formula & symmetry & theory & unit cell volume [Å³] & number of formula units Z \\
\hline
Ca4Pd3Ag & Pmm2 & r2SCAN meta-GGA & 192.2 & 1 \\